First-principles data

At the r2SCAN level, IrTiScO6 in P-31c (remark: has imaginary modes) shows a maximum imaginary frequency in the phonon spectrum (given as negative) of -174 cm⁻¹.
At the r2SCAN level, ScGaSi in Cmcm shows an abs. cross section per particle volume (small sphere in water, 400–700 nm) of 14 μm²/μm³ and an abs. cross section per particle volume (small sphere in water, 700–1350 nm) of 4.9 μm²/μm³.
At the r2SCAN level, FeCo2AlC in P4/mmm shows a DOS within ~0.4 eV of EF of 0.560 states/eV per atom, a spin polarization around the Fermi energy of -33.89 % and a highest spin magnetic moment among all atomic sites of 2.113 Bohr magnetons.
According to HSE06 with spin–orbit coupling, n-type carriers in Ba2Si5N8 in Pmn21 has a thermoelectric power at 600 K and a carrier density of 1e+18 cm⁻³ of -660 μV K⁻¹, a thermoelectric power at 600 K and a carrier density of 1e+19 cm⁻³ of -462 μV K⁻¹, a thermoelectric power at 600 K and a carrier density of 1e+20 cm⁻³ of -265 μV K⁻¹ and a thermoelectric power at 600 K and a carrier density of 1e+21 cm⁻³ of -91 μV K⁻¹.
According to r²SCAN+U, cobaltarthurite (CoFe2(AsO4)2(OH)2·4H2O) has an EFG Vzz (Co) of 9.73 ×10²¹ V/m², a η of the EFG at Co of 0.44, a Co quadrupolar coupling magnitude of 98.8 MHz, a maximum cobalt nuclear quadrupole resonance (NQR) frequency of 20.7 MHz, an EFG Vzz (Fe) of 1.93 ×10²¹ V/m² and a η of the EFG at Fe of 0.99.
At the r2SCAN level, AuRb3F7 in P4/mbm shows a magnetic moment of 0.00 μB per atom.
At the r2SCAN level, CaLaO4B in Pnma shows a La quadrupolar coupling magnitude of 75.5 MHz, a maximum lanthanum nuclear quadrupole resonance (NQR) frequency of 16.2 MHz, an EFG Vzz (B) of 2.70 ×10²¹ V/m², a η of the EFG at B of 0.03, a B quadrupolar coupling magnitude of 2.65 MHz and a maximum boron nuclear quadrupole resonance (NQR) frequency of 1.33 MHz.
At the r²SCAN+rVV10 level, YCaSr2Te4 in P2/m shows a total DOS at the Fermi energy calculated with SOC of 0.29 per eV per atom.
At the r²SCAN+U level, MoBaO3 in P4/mmm shows a bulk elastic modulus of 176 GPa.
At the r²SCAN+rVV10 level, C13H15ClN4O3 in P1 shows a distance to the convex hull of 264 meV/atom, a cohesive energy of 4.77 eV/atom and a crystal density of 1.49 g/cc.
According to WC, delafossite CuYO2 in R-3m (-2% isotropic strain within the (11-20) plane) has a computed band gap of 2.54 eV. In experiments on unstrained CuYO2 (phase not stated), the optical gap is 3.5 eV.
According to HSE06 with spin–orbit coupling, MgBi2Te4 in R-3m has an intrinsic a-axis conductivity per unit relaxation time (σa/τ) at T = 300 K of 0.039 ×10¹⁸ per Ω m s, an intrinsic a-axis conductivity per unit relaxation time (σa/τ) at T = 600 K of 0.50 ×10¹⁸ per Ω m s, an intrinsic a-axis conductivity per unit relaxation time (σa/τ) at T = 900 K of 1.5 ×10¹⁸ per Ω m s, a σc/τ (undoped, 300 K) of 0.0063 ×10¹⁸ per Ω m s, a σc/τ (undoped, 600 K) of 0.071 ×10¹⁸ per Ω m s and a σc/τ (undoped, 900 K) of 0.20 ×10¹⁸ per Ω m s.